HSE06 gives La2NiAg in P4/mmm a density of states within about 0.2 eV of the Fermi level of 0.866 states/eV per atom and a mean Fermi velocity of 4.840 10⁵ m/s.
r²SCAN predicts that 6H-perovskite Ba3BiRu2O9 has a mean Bader charge (Ba) of 1.62 e, a mean Bader charge (Bi) of 2.02 e, a mean Bader charge (Ru) of 1.92 e and a mean Bader charge (O) of -1.19 e.
a calculation of effective masses (r2SCAN on HSE06's structure, without spin-orbit coupling) gives Al(SeO4)F in No. 15 a density-of-states mass of the electrons of 0.57 mₑ, a density-of-states mass of the holes of 3.33 mₑ, a mean hole mass of 3.19 mₑ, an electrons' least distance to the next band, among the states near their edge of 0.84 eV, an electron mass in the lightest direction of 0.51 mₑ and an electron mass in the heaviest direction of 0.66 mₑ.
r2SCAN + spin-orbit coupling gives hole carriers in PrBr3 in No. 176 a Seebeck coefficient at 900 K (doping 1e+18 per cm³) of 773 μV/K, a Seebeck coefficient at 900 K (doping 1e+19 per cm³) of 575 μV/K, a Seebeck coefficient at 900 K (doping 1e+20 per cm³) of 378 μV/K and a Seebeck coefficient at 900 K (doping 1e+21 per cm³) of 188 μV/K.
HSE06 gives Ni6Ge2Si in No. 189 a density of states within about 0.2 eV of the Fermi level of 0.235 states/eV per atom.
r2SCAN with HSE06 band edges predicts that Cu vacancy in BaCuSeF in P4/nmm (in the growth that favours it most) has a formation energy with Fermi level at valence band top (charge 0) of 0.38 eV and a formation energy with Fermi level at valence band top (charge -1) of 0.48 eV.
r2SCAN+rVV10 predicts that KCd4AsP2 in No. 166 has a nearest neighbours (Cd–P) of 2.57 Å, a nearest neighbours (Cd–As) of 2.79 Å and a nearest neighbours (K–P) of 3.34 Å.
r²SCAN predicts that a neutral gold vacancy in body-centered cubic Au (Au-rich) has a unrelaxed formation energy of 0.68 eV.
r²SCAN gives Mg2CuZn3 in No. 166 a plasma frequency of 6.53 eV, a rms Fermi velocity of 10.4 ×10⁵ m/s, a resistivity times mean free path of 12.6 ×10⁻¹⁶ Ω m², a lowest plasma frequency of 6.40 eV, a highest plasma frequency of 6.60 eV and a resistivity times mean free path along best axis of 12.4 ×10⁻¹⁶ Ω m².
rVV10 predicts that ZrSn2SSe5 in No. 156 has a lowest optical phonon at the zone centre (negative if imaginary) of 19.88 cm⁻¹.
r²SCAN predicts that Gd2US5 in No. 62 has an energy above hull of 0.0 meV/atom, a cohesive energy of 5.69 eV/atom, a density of 6.74 g/cm³ and a formation energy with spin-orbit coupling of -2.160 eV/atom.
HSE06 gives Bi6SeO12 in No. 148 an electronic permittivity of 5.45, a refractive index of 2.33, a birefringence of 0.177, a reflectance below the gap of 0.160 and an electronic polarisability of 41.0 Å³ per formula unit.
r²SCAN gives Y3O4Br in No. 63 (at 600 K) a median free path (heat carriers) of 5.0 nm, a median speed (heat carriers) of 2.5 km/s and a median lifetime (heat carriers) of 2.3 ps.
r²SCAN gives Gd5Pb3 in No. 193 a field gradient Vzz (Pb) of 19.6 ×10²¹ V/m² and a field gradient's asymmetry (Pb) of 0.20.
r²SCAN gives SrScB12 in No. 123 a calculated band gap of 0.00 eV.
r²SCAN gives a pair made of a substitutional silicon impurity at the hafnium site and a substitutional tungsten impurity at the hafnium site in ordered Hf0.5Zr0.5O2 in No. 7 (an ordered alloy) a transition level above valence band (+3/+2) of -0.03 eV, a transition level above valence band (+2/+1) of 2.68 eV, a transition level above valence band (+1/0) of 3.17 eV and a transition level above valence band (0/-1) of 3.67 eV.
r²SCAN predicts that SmTbEr2N4 in No. 10 (remark: 4f levels left out) has an energy above hull of 16 meV/atom and a density of 9.84 g/cm³.
r²SCAN gives La2Ni3PdP4 in P-4m2 an interband ε2 (0.5 eV) of 44, an interband ε2 (0.75 eV) of 46, an interband ε2 (1 eV) of 31, an interband ε2 (1.25 eV) of 15, an interband ε2 (1.5 eV) of 18 and an interband ε2 (2 eV) of 15.
r²SCAN predicts that K4LiSn2N3 in No. 15 has a density of 2.49 g/cm³, an energy above competing phases of 46 meV/atom and a cohesive energy of 2.83 eV/atom.
r2SCAN+D3(BJ) gives Ge substituting for Si (site 2 of 3) in SiC in C2 (1 in 15) (remark: doubtful: it includes the strain energy of another functional's geometry) a substitution energy of 0.92 eV.
HSE06 + spin-orbit coupling predicts that hole carriers in rock-salt CsH in No. 225 has a Seebeck coefficient at 900 K (doping 1e+18 per cm³) of 721 μV/K, a Seebeck coefficient at 900 K (doping 1e+19 per cm³) of 523 μV/K, a Seebeck coefficient at 900 K (doping 1e+20 per cm³) of 327 μV/K and a Seebeck coefficient at 900 K (doping 1e+21 per cm³) of 151 μV/K.
r2SCAN+U+rVV10 shifted to the HSE06 gap gives Cs2WBr4F2 in No. 139 a refractive index at 589 nm (across c) of 1.94 and a refractive index at 589 nm (along c) of 1.78.
r2SCAN with HSE06 band edges predicts that a substitutional niobium impurity at the molybdenum site in Na2LuMoO4(PO4) in No. 73 (remark: further charges may be stable) has a zero phonon line (electron capture at charge 0) of 3.62 eV, a relaxation energy (electron capture at charge 0) of 1.28 eV, a mean phonon energy (electron capture at charge 0) of 65 meV, a lower bound on the Huang Rhys factor (electron capture at charge 0) of 19.7, a classical barrier to nonradiative capture (electron capture at charge 0) of 1.07 eV and an emission peak if radiative (electron capture at charge 0) of 2.34 eV.
r²SCAN gives Pt_i migration in CdTe (neutral) (remark: this method missed its lab check) a migration barrier (in all three dimensions) of 0.51 eV.